DFT results

r2SCAN+rVV10 predicts that Br5CsSr2 (Immm, No. 71) has a Sr–Br nearest-neighbor distance of 2.98 Å and a Cs–Br nearest-neighbor distance of 3.84 Å.
r2SCAN gives UON (Pnma) a U–N nearest-neighbor distance of 2.23 Å and a U–O nearest-neighbor distance of 2.28 Å.
r2SCAN+rVV10 gives InGa4S7 (Pmn21) a Ga–S nearest-neighbor distance of 2.21 Å and an In–S nearest-neighbor distance of 2.60 Å.
r2SCAN predicts that AgMg3S4 (Pm-3m, No. 221) has an Ag–S nearest-neighbor distance of 2.61 Å and a Mg–S nearest-neighbor distance of 2.61 Å.
r2SCAN gives MoV2 (Fmmm, No. 69) a shortest V–V bond length of 2.52 Å and a V–Mo nearest-neighbor distance of 2.62 Å.
r2SCAN predicts that Sr2Au3Sn5 (Ibam) has an Au–Sn nearest-neighbor distance of 2.66 Å and a Sr–Sn nearest-neighbor distance of 3.45 Å.
r2SCAN+U gives Cs2CuF12Ni3 (R-3m, No. 166) a Cu–F nearest-neighbor distance of 1.89 Å, a Ni–F nearest-neighbor distance of 1.92 Å and a Cs–F nearest-neighbor distance of 3.12 Å.
r2SCAN+rVV10 gives Cs3InO3 (P21/c, No. 14) an In–O nearest-neighbor distance of 2.04 Å and a Cs–O nearest-neighbor distance of 2.86 Å.
r2SCAN+rVV10 gives CaFe2O4-type BaDy2S4 a Dy–S nearest-neighbor distance of 2.69 Å and a Ba–S nearest-neighbor distance of 3.18 Å.
r2SCAN predicts that AgIrO6V (P-31c, No. 163) has a V–O nearest-neighbor distance of 1.88 Å, an Ir–O nearest-neighbor distance of 1.93 Å and an Ag–O nearest-neighbor distance of 2.31 Å.
r2SCAN predicts that IMgO6Tl (P312, No. 149) has an I–O nearest-neighbor distance of 1.88 Å, a Mg–O nearest-neighbor distance of 2.04 Å and a Tl–O nearest-neighbor distance of 2.29 Å.
r2SCAN gives Mg2Zn3Ga (Cm) a shortest Zn–Zn bond length of 2.48 Å, a Zn–Ga nearest-neighbor distance of 2.49 Å, a Mg–Zn nearest-neighbor distance of 2.88 Å and a Mg–Ga nearest-neighbor distance of 2.89 Å.